Calculated properties

## Ge4SSe3 (space group P-1)
rev-vdW-DF2 results
volume of the unit cell (16 atoms): 364.4 Å³

## Ta₂NbWO₈ (space group P1̄, no. 2)
PBEsol results
volume of the unit cell: 137.7 Å³
number of formula units Z: 1
volume per atom: 11.48 Å³